DFT results

* Mg3Zr2 (R-3m): PBEsol cell volume (hexagonal axes, Z = 3) 339.7 Å³, volume per atom 22.65 Å³
* NaSr3SiS3 (Pban): r2SCAN conventional cell volume (64 atoms) 1706 Å³, volume per atom 26.66 Å³
* Ti4MoGa (P4/mcc): HSE06 cell volume (Z = 2) 201.5 Å³
* SrAuSi (P63/mmc): TM unit cell volume (6 atoms) 144.1 Å³